Simulation summary

At the r²SCAN level, MnB<sub>2</sub> (space group R-3m, No. 166) shows a magnetic moment per formula unit of 0.00 μB. At the r2SCAN+rVV10 level, BeSiSe<sub>3</sub> (space group P4<sub>2</sub>/mnm, No. 136) shows a magnetic moment per formula unit of 0.00 μB. According to r²SCAN, ErAu (space group Pm-3m, No. 221) (remark: 4f moments left out) has a magnetic moment per formula unit of 0.00 μB. According to HSE06+D3, LuW<sub>7</sub>S<sub>16</sub> (space group R3m, No. 160) (remark: the magnetic order is undecided) has a magnetic moment per formula unit of 0.00 μB. According to rVV10, KEuSiS<sub>4</sub> (space group P2<sub>1</sub>, No. 4) has a magnetic moment per formula unit of 6.00 μB. According to r2SCAN+U, Ra<sub>2</sub>CaPuO<sub>6</sub> (space group C2/m, No. 12) has a magnetic moment per formula unit of 0.00 μB. According to HSE, CsHgCl3 (space group P4/mmm) has a magnetic moment per formula unit of 0.00 μB. At the DFT-LDA level, magnesioferrite (MgFe<sub>2</sub>O<sub>4</sub>) (remark: not the ground state) shows a magnetic moment per formula unit of 9.67 μB. At the r²SCAN level, BaMn(CO<sub>3</sub>)F<sub>2</sub> (space group P6<sub>3</sub>/m, No. 176) shows a magnetic moment per formula unit of 0.00 μB. According to r²SCAN, Ca<sub>2</sub>MgCo<sub>2</sub> (space group Immm, No. 71) (remark: doubtful: it relaxed to a cell whose proportions differ from the given one's by over 8%; another spin order may be lower) has a magnetic moment per formula unit of 2.60 μB. At the r²SCAN level, SrCa(O2)(OH)2 (space group P2/m) shows a magnetic moment per formula unit of 0.00 μB. At the r2SCAN+rVV10 level, MgBr2 (space group P-3m1) shows a magnetic moment per formula unit of 0.00 μB. According to PBE0, BaEu<sub>2</sub>ZnO<sub>5</sub> (space group Pnma, No. 62) (remark: in its own antiferromagnetic order) has a magnetic moment per formula unit of 0.00 μB. At the r2SCAN+rVV10 level, RaTe (space group Pm-3m, No. 221) shows a magnetic moment per formula unit of 0.00 μB. According to r²SCAN, V<sub>3</sub>Fe<sub>5</sub>Zn<sub>2</sub> (space group R-3m, No. 166) has a magnetic moment per formula unit of 7.9 μB. At the r2SCAN+rVV10 level, KCaAs (space group Pnma) shows a magnetic moment per formula unit of 0.00 μB. At the GGA-PBEsol level, CuNi<sub>2</sub>O<sub>4</sub> (space group Fd-3m, No. 227) shows a magnetic moment per formula unit of 0.75 μB. According to r2SCAN+rVV10, MgAu<sub>2</sub>Ga (space group P6<sub>3</sub>/mmc, No. 194) has a magnetic moment per formula unit of 0.00 μB. According to r²SCAN, KLaTcO<sub>4</sub> (space group Cmcm, No. 63) has a magnetic moment per formula unit of 0.00 μB. According to r2SCANh, InAl2As3 (space group P3m1) has a magnetic moment per formula unit of 0.00 μB. At the r²SCAN level, RhZr<sub>4</sub>N<sub>3</sub> (space group P6<sub>3</sub>/mmc, No. 194) shows a magnetic moment per formula unit of 0.00 μB. According to r²SCAN, Si<sub>2</sub>Te (space group I4/mmm, No. 139) has a magnetic moment per formula unit of 0.00 μB. At the GGA-PBE level, La<sub>2</sub>V<sub>2</sub>ZnGa<sub>8</sub> (space group I4/mmm, No. 139) shows a magnetic moment per formula unit of 0.00 μB. At the r²SCAN level, Fe2CoZn (space group P4/mmm) shows a magnetic moment per formula unit of 6.99 μB. At the r²SCAN level, PON (space group C2, No. 5) shows a magnetic moment per formula unit of 0.00 μB. At the r²SCAN level, Cu4BiP10 (space group R3m) shows a magnetic moment per formula unit of 0.00 μB. According to r²SCAN, Pd<sub>5</sub>SnSi (space group P4/mmm, No. 123) has a magnetic moment per formula unit of 0.00 μB. At the vdW-DF2 level, V<sub>2</sub>CAs MAX phase shows a magnetic moment per formula unit of 0.00 μB. At the r2SCAN+rVV10 level, MgMn<sub>4</sub>ZnAs<sub>4</sub> (space group I-42m, No. 121) shows a magnetic moment per formula unit of 0.00 μB. According to r²SCAN, Li3Sr2InO4 (space group R3m) has a magnetic moment per formula unit of 0.00 μB. According to r²SCAN, Ti<sub>3</sub>BeB<sub>5</sub> (space group Pmma, No. 51) has a magnetic moment per formula unit of 0.00 μB. According to r²SCAN, Mg2PtO4 (space group Cm) has a magnetic moment per formula unit of 0.00 μB.